Simulation summary

Crystal	Functional	Remark	Vibrational entropy S_vib at 300 K [k_B per atom]	Zero point energy E_ZP [meV per atom]
amorphous silicon-carbon-nitrogen (9 at.% Si, 85 at.% C and 6 at.% N, ρ = 3.176 g/cm³)	r2SCAN+rVV10	a learned potential made the glass; the glass is under strong stress	0.600	158
a-Bi0.43Pb0.37Ba0.2Ox	r2SCAN+rVV10	a learned potential made the glass	3.96	43.5
a-In0.42Sn0.4W0.18Ox	r2SCAN+rVV10	a learned potential made the glass	2.53	67.6
a-Nb0.6Hf0.33Te0.07Ox	r2SCAN+rVV10	a learned potential made the glass	2.41	70.0
a-Si–C–O–H (24 at.% Si, 52 at.% C, 5 at.% O and 19 at.% H, ρ = 2.405 g/cm³)	r2SCAN+rVV10	a learned potential made the glass	0.980	157
a-Si–As–Se (36 at.% Si, 28 at.% As and 36 at.% Se)	r2SCAN+rVV10	a learned potential made the glass	3.87	40.5
Ni–P metallic glass (84 at.% Ni and 16 at.% P)	r2SCAN meta-GGA	a learned potential made the glass	3.54	38.9
Fe–W–P metallic glass (78 at.% Fe, 5 at.% W and 17 at.% P)	r2SCAN meta-GGA	a learned potential made the glass	3.55	38.5
a-B0.7Si0.22Na0.08Ox	r2SCAN+rVV10	a learned potential made the glass	1.68	121
a-Ge–Sb–Se–S (20 at.% Ge, 26 at.% Sb, 5 at.% Se and 49 at.% S)	r2SCAN+rVV10	a learned potential made the glass	4.32	33.8
a-Si–Te (47 at.% Si and 53 at.% Te)	r2SCAN+rVV10	a learned potential made the glass	4.39	36.7
a-Ga–Si–Se (10 at.% Ga, 28 at.% Si and 62 at.% Se)	r2SCAN+rVV10	a learned potential made the glass	4.20	37.6
amorphous indium tin zinc oxide (In0.54Sn0.3Zn0.16O1.57)	r2SCAN+rVV10	a learned potential made the glass	2.62	62.5
a-Ge–Te (39 at.% Ge and 61 at.% Te)	r2SCAN+rVV10	a learned potential made the glass	5.62	20.2
a-SiGeAlOx (Si:Ge:Al = 78:12:10)	r2SCAN+rVV10	a learned potential made the glass	1.77	101
a-Al0.7P0.3Ox	r2SCAN+rVV10	a learned potential made the glass	1.62	98.4
a-Si0.58Nb0.3Zr0.07Ti0.05Ox	r2SCAN+rVV10	a learned potential made the glass	1.97	90.1
a-Zr0.58La0.3Si0.12Ox	r2SCAN+rVV10	a learned potential made the glass	2.44	67.4
a-Ge–Si–Se (37 at.% Ge, 18 at.% Si and 45 at.% Se)	r2SCAN+rVV10	a learned potential made the glass	4.27	34.2
a-As–Te–Se (5 at.% As, 32 at.% Te and 63 at.% Se)	r2SCAN+rVV10	a learned potential made the glass	5.65	21.2
a-Si0.65Na0.22Ba0.13Ox	r2SCAN+rVV10	a learned potential made the glass	2.16	89.8
Co–W–P metallic glass (80 at.% Co, 8 at.% W and 12 at.% P)	r2SCAN meta-GGA	a learned potential made the glass; some cells are partly ordered	3.51	38.1
Co–B–P metallic glass (66 at.% Co, 20 at.% B and 14 at.% P)	r2SCAN meta-GGA	a learned potential made the glass	2.81	52.8
a-Si0.46Al0.31Mg0.23Ox	r2SCAN+rVV10	a learned potential made the glass	1.73	94.7